Compound & Symmetry & Method & Permittivity at 633 nm (ε1) & Permittivity at 633 nm (ε2) \\
\hline
hexagonal B2Mg & - & DFT (r2SCAN) & -4.7 & 3.5 \\
Be2Nb3 & #127 & DFT (r2SCAN) & -0.85 & 18 \\
Ca2Ge2Rh & #127 & DFT (r2SCAN) & 6.3 & 20 \\
AgBa2Ge3Mg4 & #115 & DFT (r2SCAN) & 4.1 & 13 \\
Pd5Sn3 & #65 & DFT (r2SCAN) & -4.8 & 15 \\
AgCuPt2 & #166 & DFT (r2SCAN) & -9.8 & 16 \\
MgZrSb2 & Imm2 & r2SCAN+rVV10 & 5.8 & 17 \\
AuBi4Rh & #123 & r2SCAN+rVV10 & -4.8 & 26 \\
Nb2Pd9Ga & P4/mmm & DFT (r2SCAN) & 6.3 & 41 \\
AgAuPt & #12 & DFT (r2SCAN) & -6.6 & 20 \\
Ca2P2Rh5Zn & #127 & DFT (r2SCAN) & 0.41 & 21 \\
In3GaBi2 & Pmc21 & r2SCAN+rVV10 & -25 & 31 \\
Ag2AlAu4Ca & #166 & DFT (r2SCAN) & -20 & 18 \\
MgPtZn2 & Pnma & DFT (r2SCAN) & -11 & 18 \\
F12KLi4Pd3 & #204 & DFT (r2SCAN) & 3.1 & 0.35 \\
GePd4Sr2Zn3 & #115 & DFT (r2SCAN) & -10 & 13 \\